Simulation summary

| compound | space group | case | theory | zero-phonon line (ZPL) for electron capture at q = 0 [eV] | Franck-Condon shift d_FC for capture of an electron by a center of charge 0 [eV] | mean phonon energy E_ph for capture of an electron by the 0 charge state [meV] | lower limit of the Huang-Rhys parameter for electron capture at q = 0 | classical barrier for electron capture by multiphonon emission at a center of charge 0 [eV] | peak photon energy emitted if electron capture by the 0 charge state is radiative [eV] |
|---|---|---|---|---|---|---|---|---|---|
| CdBeS2 | Pna2_1 | Li atom occupying a Be lattice site (Li_Be) | r2SCAN with HSE06 band edges | 2.93 | 0.61 | 41 | 14.9 | 2.22 | 2.33 |